{"compound": "FeZr₆P₂", "space_group": "P6̄2m", "method": "r2SCAN", "formation energy relative to the convex hull [meV/atom]": 88, "cohesive energy Ec [eV atom⁻¹]": 5.84, "density of states at the Fermi energy [per eV per atom]": 0.67, "Sommerfeld parameter γ from the bare DOS at EF [mJ/(mol K²)]": 14.13, "density [g/cm³]": 6.55}
{"compound": "VTa", "space_group": "P4/nmm", "system": "on the lattice of VW", "method": "PBEsol+DMFT", "γel [mJ/(mol K²)]": 8.074}
{"compound": "ordered Ba₁.₅Sr₀.₅NiBiO₆", "space_group": "P4̄m2", "method": "PBEsol+DMFT", "γel [mJ/(mol K²)]": 3.69}
{"compound": "HgTl₈S₄", "space_group": "R3̄m", "method": "r2SCAN+rVV10", "formation energy relative to the convex hull [meV/atom]": 61, "cohesive energy Ec [eV atom⁻¹]": 2.78, "density of states at the Fermi energy [per eV per atom]": 0.005, "Sommerfeld parameter γ from the bare DOS at EF [mJ/(mol K²)]": 0.16, "density [g/cm³]": 7.94, "ΔEf with SOC [eV atom⁻¹]": -0.260}
{"compound": "La3Co3Zn", "space_group": "Cmcm", "method": "r2SCAN", "formation energy relative to the convex hull [meV/atom]": 77, "cohesive energy Ec [eV atom⁻¹]": 3.98, "density of states at the Fermi energy [per eV per atom]": 0.68, "Sommerfeld parameter γ from the bare DOS at EF [mJ/(mol K²)]": 11.27, "density [g/cm³]": 7.22}
{"compound": "CuIrY₂C", "space_group": "P4/mmm", "method": "r2SCAN", "formation energy relative to the convex hull [meV/atom]": 44, "cohesive energy Ec [eV atom⁻¹]": 5.90, "density of states at the Fermi energy [per eV per atom]": 0.29, "Sommerfeld parameter γ from the bare DOS at EF [mJ/(mol K²)]": 3.40, "density [g/cm³]": 7.89, "ΔEf with SOC [eV atom⁻¹]": -0.528}
{"compound": "Pt₂La", "space_group": "P6/mmm", "method": "r2SCAN", "formation energy relative to the convex hull [meV/atom]": 80, "cohesive energy Ec [eV atom⁻¹]": 6.18, "density of states at the Fermi energy [per eV per atom]": 1.06, "Sommerfeld parameter γ from the bare DOS at EF [mJ/(mol K²)]": 7.50, "density [g/cm³]": 12.74, "ΔEf with SOC [eV atom⁻¹]": -1.059, "experimental value": "Pt2La (Fd-3m): Sommerfeld coefficient 1.17 mJ/(mol K²) (low-temperature heat capacity)"}
{"compound": "Ti₂PSe₂", "space_group": "R3̄m", "method": "PBEsol+DMFT", "γel [mJ/(mol K²)]": 5.700}
{"compound": "perovskite ScPrO₃", "system": "element: O", "method": "harmonic phonons in HSE06 (as a correction to r2SCAN's)", "upper edge divided by lower edge of the lowest-frequency gap in the HSE06 phonon spectrum (set to 1 without a gap)": 1.02, "HSE06 zero-point energy [meV/atom]": 60.4, "phonon entropy at 298 K calculated with the HSE06 hybrid functional [J/(mol K)]": 102.0, "harmonic vibrational specific heat Cv at T = 298 K calculated with HSE06 [J/(mol K)]": 99.5, "phonon band centre ωav of O at the HSE06 level [cm-1]": 395, "O mean force constant ⟨F⟩ from HSE06 [N/m]": 166}
{"compound": "CuRh₄Zr₃", "space_group": "Pmmm", "method": "r2SCAN", "formation energy relative to the convex hull [meV/atom]": 18, "cohesive energy Ec [eV atom⁻¹]": 6.10, "density of states at the Fermi energy [per eV per atom]": 0.34, "Sommerfeld parameter γ from the bare DOS at EF [mJ/(mol K²)]": 6.40, "density [g/cm³]": 9.54}
{"compound": "GaRh₂YCa", "space_group": "Imm2", "method": "r2SCAN", "formation energy relative to the convex hull [meV/atom]": 16, "cohesive energy Ec [eV atom⁻¹]": 4.78, "density of states at the Fermi energy [per eV per atom]": 0.48, "Sommerfeld parameter γ from the bare DOS at EF [mJ/(mol K²)]": 5.65, "density [g/cm³]": 6.69}
{"compound": "VMoN", "space_group": "Imma", "method": "PBEsol+DMFT", "γel [mJ/(mol K²)]": 4.395}